DFT results

At the DFT (r2SCAN) level, Sr3C3Te in P-6m2 shows a mean Bader basin volume V_Bader of Sr of 20.2 Å³, a mean Bader basin volume V_Bader of C of 19.5 Å³ and a mean Bader basin volume V_Bader of Te of 50.6 Å³. At the DFT (r2SCAN) level, Pt3Ag7 intermetallic in C2/m shows an interband imaginary permittivity ε″ at 0.5 eV of 66, an interband imaginary permittivity ε″ at 0.75 eV of 25, an interband imaginary permittivity ε″ at 1 eV of 19, an interband imaginary permittivity ε″ at 1.25 eV of 21, an interband imaginary permittivity ε″ at 1.5 eV of 21 and an interband imaginary permittivity ε″ at 2 eV of 14. At the hybrid DFT (HSE06) level, Sr2IrCu in R3m shows a calculated energy band gap of 0.00 eV. According to DFT (r2SCAN), La5Pt3 intermetallic in P63/mcm has an electronic density of states N(EF) with SO coupling of 0.84 per eV per atom and an atomisation energy per atom including spin-orbit effects of 5.29 eV/atom. At the r2SCAN+U level, Sr2Fe2F10·H2O in Cmce shows a distance to the convex hull of 0.0 meV/atom and a ρ of 3.92 g/cm^3. According to DFT (PBEsol), the cesium gold iodide Cs3Au2I in Immm (under uniaxial strain of -3% in the [001] direction) has a frequency of the lowest Γ-point optical mode (negative values denote imaginary frequencies) of 24.48 cm⁻¹. At the RPBE level, Li2Sr2Zn15 intermetallic in R-3m (remark: +0.40 eV on another face) shows a RPBE adsorption energy of N of 0.03 eV. At the r2SCAN+D3(BJ) level, Pt5S3Se5Te2 in P3m1 (-1% biaxial strain in the (0001) plane) shows an electronic density of states near the Fermi level (within about 0.4 eV) of 0.221 states/eV per atom, a strain-induced change in total energy of 2.343 meV/atom and a direction-averaged in-plane stress σip (positive for tension) of -1.779 GPa.